First-principles data

AgIn5Te4Se4 [P-42m, #111] by DFT (r2SCAN) (remark: By 300 K the gap moves by over half of itself, which is too much for a theory of second order) -> explicit (electron-phonon) part of the temperature derivative of the energy gap at 300 K -0.47 meV/K, constant-volume zero-point band-gap renormalisation -51 meV, constant-volume vibrational band-gap renormalisation at 300 K -166 meV
La3Cu3Sb4 [I-43d, #220] by DFT (r2SCAN) -> dE_g/dT at 300 K -0.22 meV/K, zero-point renormalisation (ZPR) of Eg -29 meV, band-gap renormalisation ΔEg at T = 300 K -80 meV, change in band gap from 0 to 300 K -51 meV, average electronic dielectric constant 21.70
TiSnO4 [I41md, #109] by DFT (r2SCAN) -> explicit (electron-phonon) part of the temperature derivative of the energy gap at 300 K -0.21 meV/K, constant-volume zero-point band-gap renormalisation -401 meV, constant-volume vibrational band-gap renormalisation at 300 K -419 meV
CuGa3As2Te2 [P-4m2, #115] by DFT (r2SCAN) -> explicit (electron-phonon) part of the temperature derivative of the energy gap at 300 K -0.14 meV/K, constant-volume zero-point band-gap renormalisation -18 meV, constant-volume vibrational band-gap renormalisation at 300 K -49 meV
Mg2SnSiP4 [I-4] by DFT (r2SCAN) -> dE_g/dT at 300 K -0.43 meV/K, zero-point renormalisation (ZPR) of Eg -87 meV, band-gap renormalisation ΔEg at T = 300 K -175 meV, change in band gap from 0 to 300 K -88 meV, average electronic dielectric constant 8.00
Cd3ZnSe4 [P-43m, #215] by DFT (r2SCAN) -> dE_g/dT at 300 K -0.33 meV/K, zero-point renormalisation (ZPR) of Eg -62 meV, band-gap renormalisation ΔEg at T = 300 K -134 meV, change in band gap from 0 to 300 K -72 meV, average electronic dielectric constant 6.50
Mg(HSeO3)2 [P21/c, #14] by DFT (r2SCAN) -> explicit (electron-phonon) part of the temperature derivative of the energy gap at 300 K -1.25 meV/K, constant-volume zero-point band-gap renormalisation -769 meV, constant-volume vibrational band-gap renormalisation at 300 K -988 meV
AgCd2InS4 [I-42m, #121] by DFT (r2SCAN) -> slope of Eg(T) at 300 K from lattice expansion alone -0.03 meV/K, lattice expansion contribution to the zero-point renormalization of the band gap -9 meV, ΔEg(300 K) from thermal expansion (incl. zero-point) -12 meV